Compound, Space group, Case, Theory, Remark, Result
C13H12N2O5, P-1, -, r²SCAN+rVV10, -, V/N 9.1 Å^3/atom
FeGa2(PO4)3, C2, -, r²SCAN+U, -, shear modulus of elasticity 24.8 GPa; E 60.4 GPa; Poisson ratio 0.22; mass density 3.37 g/cm³; bulk modulus B 34.9 GPa; universal anisotropy factor A_U 0.53
Y5BiSb4, Immm, recoil-free γ-ray resonance absorption by antimony-121, r²SCAN+rVV10, -, average Mössbauer isomer shift (IS) referenced to InSb 1.48 mm/s
BaScAuTe3, Cmcm, -, r²SCAN, -, directionally averaged hole effective mass (harmonic mean) 0.270 m0
MgMoO, Cm, no spin, r²SCAN, -, mass density 6.52 g/cm³; crystal binding energy relative to isolated atoms 5.20 eV atom⁻¹; Fermi-level density of states 0.268 per eV per atom
BaCaMo2O8, I-4, -, WC, doubtful: it includes the strain energy of another functional's geometry, formation energy per atom -2.56 eV atom⁻¹
Cu2GaInO4, P-3m1, -, GGA-PBEsol, -, lowest optical-branch frequency at the BZ center (negative for an imaginary mode) 41.26 cm-1
LaCuZnGa2, I-4m2, "Ni on the Cu site, 1 in 5", PBEsol+DMFT, -, largest long-lived d-shell local moment in the paramagnetic state 0.081 Bohr magnetons; highest instantaneous on-site magnetic moment of the d electrons 0.999 Bohr magnetons
Ta6MoMn5, Cmmm, -, r²SCAN, -, reflectivity for light of wavelength 450 nm 61 %; reflectivity for light of wavelength 550 nm 60 %; reflectivity for light of wavelength 633 nm 58 %; reflectivity for light of wavelength 650 nm 58 %
BiCd2SbO6, R3, -, r²SCAN, -, E above hull 25 meV atom⁻¹; crystal binding energy relative to isolated atoms 3.80 eV atom⁻¹; mass density 7.84 g/cm³; formation enthalpy with spin-orbit coupling -1.343 eV atom⁻¹
Hf2ZrTiN, P4/mmm, -, r²SCAN, -, N(E_F) with SOC 0.56 per eV per atom; cohesive energy per atom with spin-orbit coupling (SOC) 6.19 eV atom⁻¹
K3LaSm2S6, C2/m, -, r²SCAN+rVV10, -, electron effective mass m* 0.60 m0
Cs3AcSc2Te6, C2/m, -, r²SCAN+rVV10, -, closest Sc–Te contact distance 2.99 Å; closest Ac–Te contact distance 3.28 Å; closest Cs–Te contact distance 3.65 Å
TaSe4, C2/c, -, r²SCAN+rVV10, -, area-weighted mean surface energy from the Wulff construction 0.28 J/m²; percentage of total facet area from the dominant form in the equilibrium morphology 54 %; flatness of the equilibrium crystal shape 1.38; elongation of the Wulff shape 2.4; formation energy at a particle size of 5 nm -0.505 eV atom⁻¹
Sc4PdPt2Ga, R-3m, +1.5% uniaxial strain along [0001], HISS, -, mean density of states in a window of roughly ±0.2 eV centred on E_F 0.456 states/eV per atom
ScBr2I, Cmcm, -, HSE, -, calculated band-gap energy 2.45 eV
La4Zr3O12, P-1, -, r²SCAN, -, C45 0.7 GPa; C46 5.9 GPa; C56 10.0 GPa
CsCd4As3, R-3m, -, r²SCAN+rVV10, -, Cd 4d PDOS at E_F (states/eV/Cd atom) 0.001; As 4s PDOS at E_F (states/eV/As atom) 0.00; As 4p PDOS at E_F (states/eV/As atom) 0.030
C9H13N3OSSn, P2_1, -, r²SCAN+rVV10, -, E above hull 319 meV atom⁻¹; crystal binding energy relative to isolated atoms 4.43 eV atom⁻¹; mass density 1.78 g/cm³; formation enthalpy with spin-orbit coupling -0.017 eV atom⁻¹
ScTaP, Pnma, -, r²SCAN, -, root-mean-square displacement of phosphorus atoms along a at 298 K 0.066 Å; rms displacement of P along the b axis at 298 K 0.060 Å; root-mean-square displacement of phosphorus along the c axis at 298 K 0.067 Å
AuHf3N2, P6_3/mmc, -, r²SCAN, -, width of the photon-energy range with hyperbolic dispersion 0.00 eV; absorptive part ε_2 of the interband dielectric function averaged from 800 to 2500 nm 42
CuInSn, P2_1/m, -, DFT-LDA, doubtful: it includes the strain energy of another functional's geometry, formation energy per atom 0.04 eV atom⁻¹
gallium niobate (GaNbO4), C2/m, -, G0W0 with the Bethe-Salpeter equation (from r²SCAN), "estimated for the indirect exciton, with the direct one at 4.81 eV", calculated optical bandgap at the G0W0/BSE level 4.59 eV
Ga3B2P5, Imm2, -, GGA-PBEsol, doubtful: the gap is so narrow that the bands may be inverted, directionally averaged hole effective mass (harmonic mean) 0.360 m0